With r2SCAN+D3, we obtain for monoclinic EuKPSe₄ (P2₁/m) a spin moment of Eu of 6.84 μB.
Calculations on EuF3 (Pnma) with r2SCAN+rVV10 yield a spin moment of Eu of 5.90 μB.